At the ensemble Monte Carlo (on r2SCAN's valleys corrected by HSE06) level, CuMg2GaTe4 (No. 121) shows a fall of the electrons' velocity between the field of its maximum and twice that field of 16 %, a maximum drift velocity of electrons of 0.81 10⁷ cm/s, a field at which electrons reach 90% of their maximum velocity of 36 kV/cm, an electron mobility along the field by Monte Carlo of 310 cm²/(V s), a mean energy of electrons at 20 kV/cm of 0.057 eV and a mean velocity of electrons over their first 50 nm at 20 kV/cm of 0.46 10⁷ cm/s.
At the r²SCAN level, Mg2Ag9Sn (P4/mmm) shows a formation energy of -0.07 eV per atom.
At the r²SCAN level, scandium selenite (Sc2(SeO3)3) (No. 176) shows an electron Frohlich coupling of 3.04, an electron polaron binding of 225 meV, an electron polaron mass of 2.6 m_e, a hole Frohlich coupling of 6.81 and a mean longitudinal polar phonon of 71 meV.
According to MN15-L, Mo2MnS2Se4 (No. 156) (remark: not the ground state) has a net magnetic moment of 0.33 μB per atom.
According to r²SCAN, the (110) surface of MgPt3 (Pm-3m) has a work function of 4.73 eV.
According to HSE06+D3, zinc-blende cadmium selenide (No. 216) has a theoretical least direct gap of 1.58 eV, a theoretical band gap with spin-orbit coupling of 1.45 eV, a density of 5.73 g/cm³ and an energy above competing phases of -348 meV/atom. In the lab, it shows a band gap of 1.7 eV (sphalerite, 300 K, direct), a band gap of 1.67 eV (zincblende) and a density of 5.67 g/cm³ (zincblende).
According to Boltzmann equation in r2SCAN+U, NiAsO3 (No. 162) (temperature: 300) (remark: without scattering by spins) has a mean lattice thermal conductivity at 300 K by the Boltzmann equation in r2SCAN+U of 19.07 W/(m K), a lattice thermal conductivity in r2SCAN+U at 300 K in the worst direction of 14.75 W/(m K) and a ratio of the lattice thermal conductivity in r2SCAN+U at 300 K in the best direction to that in the worst of 1.44.
At the r²SCAN level, RhPdBi2 (No. 164) shows a reflectance (450 nm) of 54 %, a reflectance (550 nm) of 61 %, a reflectance (633 nm) of 66 % and a reflectance (650 nm) of 66 %.
At the r2SCAN + spin-orbit coupling level, valence-band holes in InSbTe3 (No. 160) (remark: The undoped crystal's own electrons and holes change the coefficient by 10 μV/K or more up to 10¹⁹ per cm³ at 300 K, up to 10²⁰ at 600 K and up to 10²⁰ at 900 K, and the second set's often at heavier doping and lower temperature too. Those values, of which some even have their sign reversed, hang on the overlap, and on giving electrons and holes the same relaxation time. r2SCAN can close a real gap. HSE06 gives these bands a gap of 0.12 eV) shows a Seebeck coefficient at 900 K (doping 1e+18 per cm³) of -69 μV/K, a Seebeck coefficient at 900 K (doping 1e+19 per cm³) of -59 μV/K, a Seebeck coefficient at 900 K (doping 1e+20 per cm³) of 40 μV/K and a Seebeck coefficient at 900 K (doping 1e+21 per cm³) of 102 μV/K.
According to r²SCAN, ordered Ba0.5Ca0.5Zn5 (No. 47) has a plasma frequency of 4.93 eV, a rms Fermi velocity of 7.05 ×10⁵ m/s, a resistivity times mean free path of 15.6 ×10⁻¹⁶ Ω m², a lowest plasma frequency of 3.86 eV, a highest plasma frequency of 6.10 eV and a resistivity times mean free path along best axis of 11.2 ×10⁻¹⁶ Ω m².
At the r²SCAN level, Y5AgGa4 (No. 123) shows a colour CIELAB (L*) of 82, a colour CIELAB (a*) of 0.00, a colour CIELAB (b*) of 0.00 and a colour CIELAB (C*) of 0.00.
At the r2SCAN+U level, CaYPuO6 (No. 163) shows a site moments (Pu) of 1.24 μB and a site moments (O) of -0.08 μB.
At the DFT-LDA level, CoAg3C6P6 (No. 162) (remark: doubtful: it relaxed to a cell whose proportions differ from the given one's by over 8%; without LO-TO splitting) shows a highest zone-center phonon frequency of 1315 cm⁻¹.
At the B3LYP level, HgZn3S2Se2 (No. 156) shows a theoretical widest gap near the Fermi level of 1.403 eV and a theoretical gap between filled and empty levels of 1.403 eV.
According to r2SCAN+rVV10, C16H12Cl2O2 (No. 2) has an energy above hull of 299 meV/atom, a cohesive energy of 5.05 eV/atom and a density of 1.64 g/cm³.
At the r2SCAN + spin-orbit coupling level, Sr2CeThN4 (No. 10) shows a valence spin splitting of 0.00 meV, a valence spin splitting coefficient α of 0.00 eV Å, a conduction spin splitting of 0.00 meV and a conduction spin splitting coefficient α of 0.00 eV Å.
According to r2SCAN+rVV10 with HSE06 band edges, P63/mmc Ti(0001) on R-3m B6P(01-12), fit 2 (remark: this method failed a lab check: a barrier's change between two metals on one substrate) has an electron barrier of 1.18 eV and a hole barrier of 2.02 eV.
At the HSE06 + spin-orbit coupling level, holes in Ba6Nb2O11 (P1) (remark: The holes are so heavy that they may hop rather than move in bands, which the calculation assumes) shows a Seebeck coefficient at 300 K (doping 1e+18 per cm³) of 747 μV/K, a Seebeck coefficient at 300 K (doping 1e+19 per cm³) of 548 μV/K, a Seebeck coefficient at 300 K (doping 1e+20 per cm³) of 349 μV/K and a Seebeck coefficient at 300 K (doping 1e+21 per cm³) of 143 μV/K.
At the r2SCAN and r2SCAN+rVV10 level, magnesium hexafluoroantimonate (MgSb2F12) (No. 5) (remark: signs depend on the cell's orientation) shows an electrons' part of the Pockels coefficient (r12) of 0.01 pm/V, an electrons' part of the Pockels coefficient (r22) of -0.02 pm/V, an electrons' part of the Pockels coefficient (r41) of 0.00 pm/V, an electrons' part of the Pockels coefficient (r61) of 0.01 pm/V, an electrons' part of the Pockels coefficient (r52) of 0.00 pm/V and an electrons' part of the Pockels coefficient (r43) of -0.01 pm/V.
According to r²SCAN, La3Pd5Si (Imma) has a shear modulus of 26.0 GPa, a Young's modulus of 71.3 GPa, a Poisson ratio of 0.37, a density of 8.56 g/cm³, a hydrostatic bulk modulus of 91.1 GPa and a universal anisotropy index of 0.10.
According to DD-RSH-CAM, a magnesium self-interstitial in wolframite-type magnesium tungstate (No. 13) (remark: further charges may be stable) has a transition level above valence band (+2/0) of 4.46 eV and a transition level below conduction band (+2/0) of 1.71 eV.
At the r²SCAN level, ReB2-type ruthenium diboride shows an elastic constant (C11) of 470 GPa, an elastic constant (C12) of 195 GPa, an elastic constant (C13) of 174 GPa, an elastic constant (C33) of 867 GPa and an elastic constant (C44) of 219 GPa.
At the MACE-MPA-0 (machine-learned potential) level, ScAsRu2O6 (No. 12) shows a formation energy of -1.19 eV per atom.
According to r2SCAN+U+rVV10, Na2CaMnCl6 (No. 146) has an energy above hull of 20 meV/atom and a density of 2.44 g/cm³.
According to r2SCAN+U+rVV10, Tl2In2CrCl6 (No. 12) has an energy above hull of 73 meV/atom, a density of 4.51 g/cm³ and a formation energy with spin-orbit coupling of -1.044 eV/atom.
At the HSE level, interstitial H in In3GaP4 (P-43m) shows a transition level above valence band (+1/-1) of 1.35 eV and a transition level below conduction band (+1/-1) of 0.22 eV.
According to HSE06+D3(BJ), AsTe2 (No. 12) has a theoretical smallest direct gap of 0.395 eV.
At the HSE level, beryllium diphosphide (BeP2) (No. 33) shows a net magnetic moment of 0.00 μB per atom.
According to r²SCAN, CaPdZn2Si (Imm2) has a states at the Fermi level per eV per atom of its element (Ca 3d) of 0.56, a states at the Fermi level per eV per atom of its element (Pd 4d) of 0.27, a states at the Fermi level per eV per atom of its element (Zn 3d) of 0.014 and a states at the Fermi level per eV per atom of its element (Si 3p) of 0.60.
According to G0W0 with spin-orbit coupling, CaInF5 (C2/c) has a theoretical band gap of 8.71 eV.
At the r²SCAN level, Fe3Co (No. 10) shows a magnetisation of 2.49 T and a spin polarisation at Fermi level of -23 %. Experiment gives Fe3Co (phase not stated) a saturation magnetisation of 2.504 T (298 K).
At the r2SCAN with HSE06 band edges level, antisite yttrium on the aluminum sublattice in YAl7N8 (No. 8) (site 2a at 0.1 0 0.67, in the growth that favours it most) shows a formation energy with Fermi level at valence band top (charge 0) of 1.09 eV and a formation energy with Fermi level at valence band top (charge -1) of 5.99 eV.